Task: estimate the Boltzmann equation in r2SCAN result for Be1 Li2 O2 (space group Pbcn) (temperature: 300).
Answer: lattice thermal conductivity (κ_xx + κ_yy + κ_zz)/3 at 300 K in r2SCAN 7.51 W/(m K), lowest principal lattice thermal conductivity at 300 K from the phonon Boltzmann equation with r2SCAN force constants 6.38 W/(m K), highest-to-lowest directional ratio of lattice thermal conductivity κ_l at 300 K obtained by solving the BTE with r2SCAN force constants 1.44 and off-diagonal share of the lattice thermal conductivity at 300 K from r2SCAN Boltzmann transport 13 %